Computed values

We ran r2SCAN on the cobalt sulfoantimonide (210) surface [No. 198] (no spin) and found that its surface energy per unit area is 1.0 J m⁻².

We ran r2SCAN on Ba2AuGa7 [No. 115] and found that its Ga 4p orbital occupancy per atom is 2.3 and its occupied Ga 4p band center relative to the Fermi level is -3.12 eV.